DFT results

* monoclinic Cl1 Rh1 Se3 Si1 (space group P21/m): r2SCAN+rVV10 ρ 3.67 g/cm^3, E_hull (compound itself excluded from the hull) 79 meV/atom, cohesive energy of the solid 4.00 eV atom⁻¹
* tetragonal Cd3 Ge1 Te4 (space group I-42m): r2SCAN+rVV10 ρ 5.39 g/cm^3, E_hull (compound itself excluded from the hull) 117 meV/atom, cohesive energy of the solid 2.55 eV atom⁻¹
* orthorhombic B2 Co1 Mg2 (space group Pbam): r2SCAN meta-GGA ρ 3.74 g/cm^3, cohesive energy of the solid 3.96 eV atom⁻¹, D(E_F) 0.189 per eV per atom
* monoclinic Gd1 O6 Sr1 Ti1 V1 (space group P21): r2SCAN meta-GGA ρ 6.27 g/cm^3, E_hull (compound itself excluded from the hull) 28 meV/atom, cohesive energy of the solid 6.54 eV atom⁻¹
* amorphous As46S45Ga9: a learned potential mass density 3.542 g/cm^3, atomic density 38.66 atoms/nm³, average coordination number 2.676
* rhombohedral C1 Ga1 La1 O1 (space group R-3m): HSE06 hybrid DFT ρ 6.311 g/cm^3, mean distance to the closest neighbouring atom 2.140 Å, a-axis lattice constant 3.676 Å, unit-cell edge length c 31.91 Å, mean bond length between the La site and its 6 nearest neighbours 2.542 Å
* orthorhombic Be2 Mg1 Se4 Zn1 (space group Pmn21): r2SCAN meta-GGA ρ 4.26 g/cm^3, cohesive energy of the solid 3.62 eV atom⁻¹
* tetragonal F6 Nb1 Zn1 (space group P42/m): r2SCAN meta-GGA ρ 4.03 g/cm^3, E_hull (compound itself excluded from the hull) 107 meV/atom, cohesive energy of the solid 4.56 eV atom⁻¹